First-principles data

Q: What does r2SCAN give for Cs2AlH2(BH4) (Cmcm) (treated as non-magnetic)?
A: The E_form is -0.37 eV per atom.

Task: estimate the r2SCAN result for WMoC (P3m1).
Answer: E_form -0.05 eV per atom

Task: estimate the r2SCAN+U result for CsFeCr2O8 (C2/m).
Answer: E_form -1.82 eV per atom

Task: estimate the r2SCAN result for K2Ca3Ge8 (P1).
Answer: E_form -0.32 eV per atom

Q: What does r2SCANh give for Sr4CdO5 (I4/m)?
A: The E_form is -2.61 eV per atom.

Q: What does PBEsol give for Ni7P4 (P-43m)?
A: The E_form is -0.51 eV per atom.

Q: What does r2SCAN give for BaPbTc2O6 (Pmc21)?
A: The E_form is -1.95 eV per atom.

Q: What does PBEsol give for antiperovskite Sc3BPb?
A: The E_form is -0.55 eV per atom.

Q: What does r2SCAN give for BaOs2O6 (Amm2)?
A: The E_form is -1.65 eV per atom.

Task: estimate the r2SCAN result for AuInSn (P4/nmm).
Answer: E_form -0.18 eV per atom

Q: What does r2SCAN give for YPd2Pt (P4_2/mmc)?
A: The E_form is -0.95 eV per atom.

Task: estimate the optB86b-vdW result for TaW2Si6 (Fmmm) (remark: doubtful: it includes the strain energy of another functional's geometry).
Answer: E_form -0.34 eV per atom

Q: What does r2SCAN give for CsCa(N3)Cl2 (Pnma)?
A: The E_form is -1.34 eV per atom.

Q: What does r2SCAN give for Fe2ZrSb (Fm-3m)?
A: The E_form is -0.11 eV per atom.

Q: What does r2SCAN give for NaZn(OH)3 (P4_2bc)?
A: The E_form is -1.37 eV per atom.

Task: estimate the r2SCAN result for Ge2SiTe3 (P3m1).
Answer: E_form 0.07 eV per atom